formula; symmetry; case; method; remark; result
orthorhombic Ga5Rh6Sn; #65; -; DFT (r2SCAN); -; average imaginary part of the interband relative permittivity (800–2500 nm) 16
hexagonal Ga2Yb; #194; mobile electrons; r2SCAN with spin–orbit coupling; The undoped crystal's own electrons and holes change the coefficient by 10 μV/K or more up to 10²¹ per cm³ at 300 K, up to 10²¹ at 600 K and up to 10²¹ at 900 K, and the second set's often at heavier doping and lower temperature too. Those values hang on the overlap, and on giving electrons and holes the same relaxation time. r2SCAN can close a real gap; "(PF/τ)_max (300 K) 27 ×10¹⁰ W/(m K² s); (PF/τ)_max (600 K) 66 ×10¹⁰ W/(m K² s); (PF/τ)_max (900 K) 87 ×10¹⁰ W/(m K² s)"